Crystal, Symmetry, Theory, Result
Mg3CdBr8, R-3m, r²SCAN+rVV10, electron mass (in the ab plane) 0.36 m_e; electron mass (along c) 0.51 m_e
orthorhombic LuInO3, "Pnma, no. 62", r2SCAN meta-GGA, electron mass (along a) 0.34 m_e; electron mass (along c) 0.34 m_e; electron mass (along b) 0.36 m_e
monoclinic Na3Zn2AuO6, "C2/m, no. 12", r2SCAN meta-GGA, electron mass (along [101]) 1.9 m_e; electron mass (along b) 4.3 m_e; electron mass (at 2° from [10−1]) 5.6 m_e
monoclinic Cd2RhF8, "C2/m, no. 12", r2SCAN meta-GGA, electron mass (at 9° from c) 8.6 m_e; electron mass (at 9° from the normal to the bc plane) 11 m_e; electron mass (along b) 17 m_e
monoclinic RbKSiSe2S, "C2/m, no. 12", r²SCAN+rVV10, electron mass (at 20° from [101]) 0.70 m_e; electron mass (along b) 0.74 m_e; electron mass (at 3° from [10−1]) 2.4 m_e
monoclinic K3CaV2O8, "C2/m, no. 12", r2SCAN meta-GGA, electron mass (at 16° from [101]) 17 m_e; electron mass (along b) 27 m_e
hexagonal La3UO6Cl3, "P63/m, no. 176", r2SCAN meta-GGA, electron mass (in the ab plane) 9.1 m_e; electron mass (along c) 6.8 m_e
CsKGeSe2S, C2/m, r²SCAN+rVV10, electron mass (at 15° from [101]) 0.85 m_e; electron mass (along b) 1.1 m_e; electron mass (at 8° from [10−1]) 2.2 m_e
monoclinic Pb2Mo(PO4)(P2O7), "P21/c, no. 14", r²SCAN+U, electron mass (along a) 1.4 m_e; electron mass (along b) 2.5 m_e; electron mass (normal to the ab plane) 17 m_e
Ag3CuF6, R-3, r2SCAN meta-GGA, electron mass (in the ab plane) 15 m_e; electron mass (along c) 36 m_e
triclinic C13H20Br2N4Ni, "P-1, no. 2", r²SCAN+rVV10, electron mass (at 2° from b) 34 m_e
monoclinic Al(OH)2I·2H2O, "C2/c, no. 15", r²SCAN+rVV10, electron mass (at 16° from a) 0.37 m_e; electron mass (at 16° from the normal to the ab plane) 0.40 m_e; electron mass (along b) 0.42 m_e
BiZnO2Cl, P21/m, r²SCAN+rVV10, electron mass (at 17° from [10−1]) 0.66 m_e; electron mass (along b) 0.96 m_e; electron mass (at 23° from a) 2.3 m_e
NaGeTaO5, C2/c, r2SCAN meta-GGA, electron mass (at 10° from c) 0.53 m_e; electron mass (along b) 0.90 m_e; electron mass (at 10° from the normal to the bc plane) 1.1 m_e
tetragonal La2Pt2O5, "P42/m, no. 84", r2SCAN meta-GGA, electron mass (in the ab plane) 1.7 m_e; electron mass (along c) 0.88 m_e
C4H7N2O3PZn, P212121, r²SCAN+rVV10, electron mass (along a) 3.9 m_e; electron mass (along b) 5.1 m_e; electron mass (along c) 7.8 m_e
Bi2S6O21, P-1, r2SCAN meta-GGA, electron mass (at 13° from b) 1.2 m_e; electron mass (at 14° from c) 4.3 m_e; electron mass (normal to the bc plane) 15 m_e
rhombohedral BiMgSc2O6, "R3, no. 146", r2SCAN meta-GGA, electron mass (in the ab plane) 4.4 m_e; electron mass (along c) 33 m_e
tetragonal Ca2AlRuO6, "P4/mmm, no. 123", r2SCAN meta-GGA, electron mass (in the ab plane) 3.4 m_e; electron mass (along c) 0.97 m_e
triclinic C15H20O4S, "P-1, no. 2", r²SCAN+rVV10, electron mass (at 2° from a) 5.5 m_e; electron mass (at 14° from [01−1]) 20 m_e; electron mass (at 11° from [011]) 44 m_e
tetragonal Ba8AuSb5, "I-4, no. 82", r²SCAN+rVV10, electron mass (in the ab plane) 17 m_e; electron mass (along c) 0.50 m_e
orthorhombic BaPb2Te3, "Immm, no. 71", r²SCAN+rVV10, electron mass (along b) 0.072 m_e; electron mass (along a) 0.72 m_e; electron mass (along c) 2.1 m_e
tetragonal Rb2GeBr2F4, "I4/mmm, no. 139", r²SCAN+rVV10, electron mass (in the ab plane) 0.97 m_e; electron mass (along c) 0.36 m_e
La3AuS6, P-1, r²SCAN+rVV10, electron mass (at 15° from b) 0.75 m_e; electron mass (at 3° from c) 1.9 m_e; electron mass (at 15° from the normal to the bc plane) 7.0 m_e